Simulation summary

| crystal | symmetry | case | theory | average isomer shift relative to CaSnO3 or SnO2 [mm/s] |
|---|---|---|---|---|
| Ag2La3Sn4 | C2/m | 119Sn Mössbauer spectroscopy | DFT-r2SCAN | 1.91 |
| AuLa2Pd4Sn3 | P-4m2 | 119Sn Mössbauer spectroscopy | DFT-r2SCAN | 1.76 |
| Y3Pd2Sn4 | C2/m | 119Sn Mössbauer spectrum | DFT-r2SCAN | 1.84 |
| Au2Sn2Zn | P21/m | 119Sn Mössbauer spectroscopy | DFT-r2SCAN | 2.54 |